With r2SCAN meta-GGA, we obtain for tetragonal Rb2Zn2Sb2I in I4/mmm a volume of 32.7 Å³/atom. Calculations on the Al–Al complex (Al_Zn–Al_Zn) in cubic zinc(II) sulfide with r2SCAN meta-GGA yield a transition level above valence band (+2/0) of 2.52 eV. Calculations on monoclinic BaGe2F6 in C2/c with r2SCAN shifted to the HSE06 gap yield a refractive index at long wavelengths of 1.66, an electronic permittivity of 2.77, a refractive index at 589 nm of 1.69, a birefringence at long wavelengths of 0.098, a birefringence at 589 nm of 0.118 and a Abbe number of 32. Calculations on SrCaPt3Zn in R3m with TM (remark: doubtful: the cell isn't fully relaxed) yield a volume of 18.8 Å³/atom. With r2SCAN+SOC, we obtain for the (001) surface of Ti2In in Cmcm (12.0 Å film) a density of states within about 0.2 eV of the Fermi level of 1.346 states/eV per atom. Calculations on cubic MnNiSn in F-43m with HSE06 hybrid DFT (remark: doubtful: it includes the strain energy of another functional's geometry) yield a formation energy of -0.20 eV/atom. Calculations on tetragonal Ca3SnS4 (111) in P4/mmm (terminated by a half layer of SnS, with CaS beneath) with r2SCAN meta-GGA yield a surface energy of 0.47 J/m2. Calculations on monoclinic Y4SnTe4 in C2/m with HSE06 with spin–orbit coupling yield a undoped conductivity over relaxation time (third, 300 K) of 9.0 ×10¹⁸ per Ω m s, a undoped conductivity over relaxation time (third, 600 K) of 11 ×10¹⁸ per Ω m s and a undoped conductivity over relaxation time (third, 900 K) of 13 ×10¹⁸ per Ω m s. Calculations on monoclinic Na3DyY2S6 in C2/m with HSE06 hybrid DFT (remark: 4f levels left out) yield a calculated band gap of 3.24 eV. Calculations on Ca2AgGe in P4/mmm with r2SCAN meta-GGA yield a states at the Fermi level of 0.37 per eV per atom. Calculations on RbBiSiS4 in P21/c with r2SCAN+rVV10 shifted to the HSE06 gap yield a refractive index at 589 nm (nearly perpendicular to the ab plane) of 2.52, a refractive index at 589 nm (along b) of 2.68 and a refractive index at 589 nm (at 8° from a) of 2.74. With r2SCAN meta-GGA, we obtain for triclinic Sr2P4O12·6H2O (100) in P-1 (terminated by OH2 (out of PO3H2), with Sr, O, 2 O, PO2 (out of PO3H2) and H beneath) a filled surface states above valence top of 0.14 eV and a tensile surface stress averaged over directions of 0.0 N/m. With DFT-LDA, we obtain for hexagonal BaAl2Ga2O7 in P6_3/m (at 4.5 GPa) a calculated smallest direct gap of 4.193 eV. Calculations on triclinic C12H21ClN2O in P-1 with r2SCAN+rVV10 yield an electrons per atom (filled shells, C 2p) of 2.9, a band centre from the valence band top (filled shells, C 2p) of -4.99 eV, an electrons per atom (filled shells, H 1s) of 0.6, a band centre from the valence band top (filled shells, H 1s) of -5.65 eV, an electrons per atom (filled shells, O 2p) of 5.0 and a band centre from the valence band top (filled shells, O 2p) of -4.61 eV. With r2SCAN+U, we obtain for Ca2CoRhO6 in P-1 a field gradient Vzz (Ca) of -2.66 ×10²¹ V/m², a field gradient's asymmetry (Ca) of 0.44, a quadrupole coupling size (Ca) of 2.63 MHz, a highest NQR line (Ca) of 0.552 MHz, a field gradient Vzz (Co) of 14.2 ×10²¹ V/m² and a field gradient's asymmetry (Co) of 0.05. Calculations on Cu3Au(111) on HfO2(110) (polar orthorhombic hafnia structure) with r2SCAN+rVV10 with HSE06 band edges yield an electron barrier of 2.88 eV. With r2SCAN+rVV10, we obtain for triclinic C32H28N4NiO8 in P-1 a nearest neighbours (H–O) of 0.98 Å, a nearest neighbours (N–H) of 1.03 Å, a nearest neighbours (H–C) of 1.08 Å, a nearest neighbours (C–O) of 1.24 Å, a nearest neighbours (N–C) of 1.34 Å and a nearest neighbours (C–C) of 1.37 Å. With r2SCAN+rVV10, we obtain for orthorhombic Na4MgWO6 (010) in Fdd2 a surface energy of 0.94 J/m2. With r2SCAN+U, we obtain for CaCrP2O7 in P-1 (at 300 K) a median speed (heat carriers along the best direction) of 2.5 km/s and a median lifetime (heat carriers along the best direction) of 3.6 ps. Calculations on KGaBr6 in P1 with r2SCAN+rVV10 yield a distance to the next valence band of 0.01 eV. Calculations on monoclinic Yb4Mn2Sn5 in C2/m with r2SCAN meta-GGA yield a resistivity times mean free path along worst axis of 81.7 ×10⁻¹⁶ Ω m². Calculations on Rb2LiUSe4 in P2/m with r2SCAN+rVV10 yield a calculated least direct gap of 1.05 eV and a calculated band gap with spin-orbit coupling of 0.81 eV. Calculations on monoclinic Ca2MgMoO6 in C2/m with PET-OMat-S (machine-learned potential) yield a lowest optical phonon at the zone centre (negative if imaginary) of 87.83 cm⁻¹. With DFT-LDA, we obtain for full-Heusler Ba2AuSb (+3% biaxial strain in the (001) plane) an energy relative to the unstrained cell of 13.75 meV/atom and a mean in-plane stress, positive in tension of 2.305 GPa.